Calculated properties

- YbPdAuSi2 (I-4m2): r2SCAN meta-GGA η of the EFG at Pd 0.00
- Ba2BiMnO6 (Fm-3m): r2SCAN+U η of the EFG at O 0.00, O quadrupolar coupling constant CQ (absolute value) 8.21 MHz, highest NQR transition frequency for O 2.46 MHz
- LaZrAu2Ga2 (P-6m2): r2SCAN meta-GGA η of the EFG at Ga 0.00, Ga quadrupolar coupling constant CQ (absolute value) 27.3 MHz, highest NQR transition frequency for Ga 13.7 MHz